trigonal ZnCdMg4O6 in P-3m1, no. 164 | r²SCAN | cell volume V 119.7 Å³ | number of atoms in the cell 12
wurtsalt ZrZnN2 | r2SCANh | cell volume V 48.92 Å³ | number of atoms in the cell 4 | volume per atom 12.23 Å³